Q: What does DFT-LDA give for tetragonal CuPN₂ (I4̄2d) (+0.8% (100) biaxial strain)?
A: The calculated smallest direct gap is 2.175 eV.

Task: estimate the r2SCAN+rVV10 result for orthorhombic ordered SnS₀.₅Se₁.₅ (Pmn2₁).
Answer: calculated smallest direct gap 0.936 eV

Q: What does M06-SX give for rhombohedral Sb2Te3 (R-3m) (+3.6% shear strain between [11-20] and [1-100])?
A: The calculated smallest direct gap is 0.407 eV.

Task: estimate the DFT (PBEsol) result for tetragonal KGaSnS₄ (I4̄) (-1.5% (001) biaxial strain).
Answer: calculated smallest direct gap 2.526 eV
Experimentally, unstrained KGaSnS4 (cubic, Pa-3) has a band gap of 2.1 eV.